DFT results

Within DFT-r2SCAN, pentlandite-type Co9Se8 is found to have a bulk over shear modulus of 1.10, a longitudinal sound speed of 4.11 km/s, a transverse sound speed of 2.63 km/s, a mean sound speed of 2.89 km/s, a Debye temperature of 337 K and a minimum lattice thermal conductivity of 0.80 W/(m K). the ferroelectric orthorhombic ZrO2(210)/AgCoO2(0001) heterojunction was studied in r²SCAN+rVV10 with HSE06 band edges, where its valence offset (film less substrate) equals -2.93 eV and its conduction offset (film less substrate) equals -0.226 eV.